DFT results

Q: What does DFT-r2SCAN give for the (201) facet of Sc₄Sb₃Se (space group Cmmm) (remark: on (201), next to Sb and Sc)?
A: The kinetic barrier to dissociation of surface-bound H₂ with the r2SCAN meta-GGA is 1.59 eV, the r2SCAN activation energy for H₂ dissociation from the gas phase is 1.389 eV and the r2SCAN TS energy for H₂ dissociation relative to the gas-phase molecule and clean surface is 1.39 eV.